Calculated properties

Calculations on FeMnO₇Sr₃ in I4mm with GGA-PBEsol yield a magnetic moment of 6.51 μB/formula unit.
Calculations on Ca₂MoO₁₂Re₂ in C2/c with r²SCAN yield a magnetic moment of 0.00 μB per formula unit.